Calculated properties

## KTP-type thallium titanyl phosphate
HSE06+D3 results
remark: D3 may have made this false
cell volume: 894.1 Å³
number of atoms in the cell: 64

## orthorhombic boron nitride in Fmm2
GFN1-xTB (tight binding) results
unit cell volume (Z = 4): 74.28 Å³
volume per atom: 9.285 Å³